DFT results

According to r²SCAN, monoclinic Bi4Se4I3Br (Pm) has a unit cell volume (12 atoms) of 411.4 Å³. According to SevenNet-0 (machine-learned potential), alpha-elemental iron has a unit cell volume of 23.04 Å³ and a number of atoms in the cell of 2. According to PET-OMat-S (machine-learned potential), rhombohedral Ga4Cl7 (R-3m) has a cell volume (hexagonal axes, 66 atoms) of 1943 Å³. According to r²SCAN, orthorhombic SrNi3Cu2Si3 (Cmcm) has a unit-cell volume (36 atoms) of 518.8 Å³. According to vdW-DF3-opt1, monoclinic Au4Cu2LiZn2 (C2/m) has a unit cell volume (Z = 2) of 263.9 Å³. At the r²SCAN level, rhombohedral Ba2BiAlO6 (R-3m) shows a cell volume (hexagonal axes, Z = 6) of 853.2 Å³ and a volume per atom of 14.22 Å³. At the GGA-PBEsol level, ZrCu2Au (Fm-3m) shows a cell volume (16 atoms) of 240.5 Å³. According to PET-OMAD-S (machine-learned potential), monoclinic barium hafnium sulfide (C2/m) has a volume of the unit cell (20 atoms) of 492.0 Å³. According to r²SCAN, cubic FeCo2Be (Fm-3m) has a cell volume (Z = 4) of 160.8 Å³. At the r2SCAN+D3(BJ) level, monoclinic AsSCl (P2_1/m) shows a conventional cell volume (Z = 2) of 140.4 Å³ and a volume per atom of 23.40 Å³. At the r²SCAN level, orthorhombic RbF3 (P2_12_12_1) shows a unit cell volume of 289.0 Å³ and a number of formula units Z of 4. According to r²SCAN, monoclinic yttrium orthoniobate (P2/c) has a conventional cell volume of 146.7 Å³ and a number of atoms in the cell of 12. At the r²SCAN level, NaGdHgF6 (P3) shows a unit cell volume (Z = 1) of 113.9 Å³. According to r²SCAN, orthorhombic Mg2Rh3Sb (Cmmm) has a cell volume of 370.3 Å³ and a number of atoms in the cell of 24. At the PET-OMat-S (machine-learned potential) level, tetragonal CrPt4Au3 (I4/mmm) shows a volume of the conventional unit cell (16 atoms) of 258.3 Å³. According to GFN1-xTB (tight binding), trigonal WMo3SSe7 (P3m1) has a volume of the unit cell of 233.3 Å³, a number of formula units Z of 1 and a volume per atom of 19.44 Å³.